Q: What does r²SCAN+rVV10 give for Cr1 V10 in #12?
A: The cell volume V is 285.1 Å³ and the number of atoms in the cell is 22.

Q: What does r²SCAN+D4 give for Bi4 Ge1 S7 in #164?
A: The unit cell volume (Z = 1) is 304.1 Å³.

Q: What does HSE12s give for triiron silicide (Fe₃Si) in #139 (remark: doubtful: it relaxed to a cell whose proportions differ from the given one's by over 8%)?
A: The unit cell volume (8 atoms) is 101.0 Å³.

Task: estimate the LAK result for rock-salt hafnium mononitride in #225.
Answer: volume of the conventional unit cell 93.93 Å³ and number of formula units Z 4

Task: estimate the PBE+D3(BJ) result for Pt1 S4 Sn1 in #12.
Answer: volume of the conventional unit cell 244.6 Å³ and number of formula units Z 2

Q: What does PET-OMat-S (machine-learned potential) give for Gd3CSb in Pm-3m?
A: The conventional cell volume (Z = 1) is 120.3 Å³.

Q: What does DFT (r2SCAN) give for orthorhombic Ca₃AsN?
A: The cell volume (20 atoms) is 426.6 Å³.

Q: What does DFT (r2SCAN) give for InAlO3 in R3m?
A: The unit cell volume (hexagonal axes) is 163.4 Å³, the number of atoms in the cell is 15 and the volume per atom is 10.89 Å³.

Task: estimate the hybrid DFT (HSE06) result for PbAu2SiS4 in I222.
Answer: unit cell volume (Z = 2) 405.3 Å³

Task: estimate the DFT (r2SCAN) result for Cu1 Fe1 Pd1 in #11.
Answer: unit cell volume (6 atoms) 77.88 Å³

Q: What does SevenNet-l3i5 (machine-learned potential) give for LiNbO3-type ZnGeO3 in R3c?
A: The unit cell volume (hexagonal axes, 30 atoms) is 298.8 Å³ and the volume per atom is 9.959 Å³.

Task: estimate the r²SCANh result for NF₃·HF in #8.
Answer: unit cell volume (Z = 2) 157.7 Å³

Q: What does DFT (PBEsol) give for Co1 Cu2 Ga1 Se4 in #121?
A: The volume of the conventional unit cell is 327.4 Å³, the number of formula units Z is 2 and the volume per atom is 20.46 Å³.

Q: What does DFT (PBEsol) give for Cd1 Pb1 Se2 in #31?
A: The unit cell volume is 210.0 Å³ and the number of formula units Z is 2.

Task: estimate the DFT (PBEsol) result for Ge4 V1 W1 in #12.
Answer: unit-cell volume (12 atoms) 175.6 Å³ and volume per atom 14.63 Å³

Q: What does DFT (r2SCAN) give for Au1 Ba1 in #62?
A: The unit cell volume is 267.4 Å³, the number of formula units Z is 4 and the volume per atom is 33.43 Å³.

Task: estimate the LAK result for Al2 Os1 Ti1 in #216.
Answer: volume of the unit cell 233.4 Å³ and number of formula units Z 4

Q: What does OFR2 give for Pt3 Ta1 in #221?
A: The cell volume V (4 atoms) is 61.97 Å³ and the volume per atom is 15.49 Å³.

Q: What does DFT (r2SCAN) give for tetragonal yttrium dicarbide?
A: The conventional cell volume is 83.58 Å³, the number of atoms in the cell is 6 and the volume per atom is 13.93 Å³.

Task: estimate the r²SCAN+rVV10 result for HgU2O7 in C2/m.
Answer: unit-cell volume (20 atoms) 264.0 Å³

Q: What does BEEF-vdW give for B1 Li1 O3 Sr1 in #14?
A: The conventional cell volume (Z = 4) is 294.2 Å³.

Task: estimate the PET-OMat-S (machine-learned potential) result for Al2 Cu5 Rh1 in #166.
Answer: volume of the conventional unit cell (hexagonal axes, Z = 3) 305.2 Å³

Q: What does PET-OMat-S+D3(BJ) (machine-learned potential) give for S9 Se1 Sn4 Ti1 in #8?
A: The volume of the conventional unit cell is 665.5 Å³, the number of formula units Z is 2 and the volume per atom is 22.18 Å³.

Task: estimate the SevenNet-l3i5 (machine-learned potential) result for Ir1 O4 Ru1 in #65.
Answer: volume of the conventional unit cell 131.4 Å³ and number of atoms in the cell 12